| compound | symmetry | lab value | functional | longitudinal wave velocity vl [km s⁻¹] | shear wave velocity [km s⁻¹] | TD [K] |
|---|---|---|---|---|---|---|
| hcp Hf | P63/mmc | longitudinal speed of sound 3840 m/s (polycrystal), transverse speed of sound 2000 m/s, or 2 km/s (hcp), Debye temperature 252 K (hex) | BLYP | 3.62 | 1.95 | 228 |